Simulation summary

Se-site As in Bi$_{4}$P$_{6}$Se$_{18}$ (P-1) (2i site at (0.39, 0.83, 0.93), under the growth conditions most favorable for the defect) was studied in r2SCAN+rVV10 with HSE06 band edges, where its formation energy with Fermi level at valence band top (charge +1) equals 0.75 eV, its formation energy with Fermi level at valence band top (charge 0) equals 1.33 eV and its formation energy with Fermi level at valence band top (charge -1) equals 2.00 eV.
Within r2SCAN+rVV10, amorphous TiO$_{2}$-Nb$_{2}$O$_{5}$-Ta$_{2}$O$_{5}$ (molar ratio 77.3:18.4:4.3) (remark: a learned potential made the glass; this method failed its lab check; its conductivities tend to be low) is found to have a Allen-Feldman thermal conductivity (100 K) of 0.481 W/(m K), a Allen-Feldman thermal conductivity (150 K) of 0.693 W/(m K), a Allen-Feldman thermal conductivity (200 K) of 0.848 W/(m K), a Allen-Feldman thermal conductivity (250 K) of 0.959 W/(m K), a Allen-Feldman thermal conductivity (400 K) of 1.14 W/(m K) and a Allen-Feldman thermal conductivity (500 K) of 1.20 W/(m K).
Zn-site Fe in GaInZn$_{3}$O$_{6}$ (R3m) (Wyckoff position 3a at (0, 0, 0.12), chemical potentials most favourable to the defect) was studied in r2SCAN with HSE06 band edges (remark: further charges may be stable), where its formation energy with Fermi level at valence band top (charge +2) equals -2.67 eV and its formation energy with Fermi level at valence band top (charge +1) equals -2.38 eV.
MoRe$_{2}$S$_{5}$Te (Cm) was studied in r2SCAN+D3(BJ) (remark: doubtful: the cell and its end members may not have kept one structure), where its energy of mixing from Mo3S5Te and Re3S5Te in the Cm structure equals 2.715 meV/atom.
Within PET-OMat-S+D3(BJ) (machine-learned potential), In$_{3}$PAs$_{2}$ (Pmm2) is found to have a formation energy of -0.17 eV/atom.
Within r2SCAN, InV$_{6}$Sb (Pm-3) is found to have a states at the Fermi level of 0.17 per eV per atom.
Within r2SCAN, In$_{3}$ZnCa$_{3}$Ge$_{2}$ (P-62m) is found to have a wavelength (dip in reflectance) of 740 nm and a reflectance (dip in reflectance) of 56 %.
Within r2SCAN+rVV10, Pd-site Au (site 2 of 4) in NiPd$_{9}$V$_{2}$ (P4/mmm) (site fraction 1/36) is found to have a density of states within about 0.4 eV of the Fermi level of 0.941 states/eV per atom, a spin polarisation near the Fermi level of 21.67 %, a net spin moment of the cell of 17.03 μB and a largest spin moment on one atom of 1.587 μB.